First-principles data

| Compound | Space group | Case | Theory | Remark | Result |
|---|---|---|---|---|---|
| LiInGaAsTe2 | Imm2 | bands: hse06, direction: fastest, kelvin: 300, field: 100, length: 50 | ensemble Monte Carlo (on r2SCAN's valleys corrected by HSE06) | - | peak drift velocity v<sub>p</sub> of electrons 1.35 10⁷ cm/s; electric field to reach 90% of the maximum electron drift velocity 11 kV/cm; electron drift velocity reduction from E<sub>peak</sub> to 2E_peak 14 %; electron v<sub>d</sub> (100 kV/cm) 0.82 10⁷ cm/s; average electron energy at 100 kV/cm 0.670 eV; mean electron velocity over the first 50 nm of travel (E = 100 kV/cm) 2.98 10⁷ cm/s |
| Ag<sub>2</sub>GeSeS<sub>2</sub> | Cc | bands: hse06, direction: fastest, kelvin: 300, field: 100, length: 50 | ensemble Monte Carlo (on r2SCAN's valleys corrected by HSE06) | - | peak drift velocity v<sub>p</sub> of electrons 1.469 10⁷ cm/s; electric field to reach 90% of the maximum electron drift velocity 19 kV/cm; threshold field E<sub>th</sub> for peak electron velocity 28 kV/cm; electron drift velocity reduction from E<sub>peak</sub> to 2E_peak 25 %; electron v<sub>d</sub> (100 kV/cm) 0.77 10⁷ cm/s; average electron energy at 100 kV/cm 0.560 eV |
| Zn2GeS4 | I-4 | bands: hse06, direction: fastest, kelvin: 300, field: 100, length: 50 | ensemble Monte Carlo (on r2SCAN's valleys corrected by HSE06) | - | peak drift velocity v<sub>p</sub> of electrons 1.06 10⁷ cm/s; electric field to reach 90% of the maximum electron drift velocity 67 kV/cm; electron drift velocity reduction from E<sub>peak</sub> to 2E_peak 9 %; electron v<sub>d</sub> (100 kV/cm) 1.04 10⁷ cm/s; average electron energy at 100 kV/cm 0.134 eV; mean electron velocity over the first 50 nm of travel (E = 100 kV/cm) 1.102 10⁷ cm/s |
| La2Ti2O7 | Cmc21 | - | ensemble Monte Carlo (on r2SCAN's valleys corrected by HSE06) | with imaginary phonons left out | peak drift velocity v<sub>p</sub> of electrons 0.87 10⁷ cm/s; electric field to reach 90% of the maximum electron drift velocity 1800 kV/cm; longitudinal electron mobility (∥ E, Monte Carlo) 15 cm² V⁻¹ s⁻¹; average electron energy at 300 kV/cm 0.048 eV; mean electron velocity over the first 50 nm of travel (E = 300 kV/cm) 0.333 10⁷ cm/s; electron v<sub>d</sub> (300 kV/cm) 0.34 10⁷ cm/s |